First-principles data

## HfTa8Pt8AuAl9 (space group P31m)
r2SCAN meta-GGA results
bulk modulus: 182 GPa

## CdZn3Se3Te (space group R3m)
PET-OMAD-S (machine-learned potential) results
bulk modulus: 56 GPa

## Pt2ZnGa (space group P4/mmm)
r2SCAN meta-GGA results
bulk modulus: 201 GPa

## Mg₂ZnCd₂S₅ (space group #44)
PET-OMAD-S+D3(BJ) (machine-learned potential) results
bulk modulus: 65 GPa

## CaPd₄As₃ (space group #123)
r2SCAN meta-GGA results
bulk modulus: 112 GPa

## Nd2CoMnO6 (space group P21/c)
r2SCAN+U results
bulk modulus: 174 GPa

## Ba₂NbF₈ (space group #8)
r2SCAN meta-GGA results
bulk modulus: 56 GPa

## Sc₃AsSe₂ (space group #164)
r2SCAN meta-GGA results
bulk modulus: 87 GPa

## Sr3YSe4 (space group Cmmm)
r2SCAN+rVV10 results
bulk modulus: 56 GPa

## KHgAs (space group #194)
r2SCAN+rVV10 results
bulk modulus: 32 GPa

## Cu₃Ga (space group #139)
r2SCAN meta-GGA results
bulk modulus: 149 GPa

## ZnV3O8 (space group Iba2)
r2SCAN+U results
bulk modulus: 121 GPa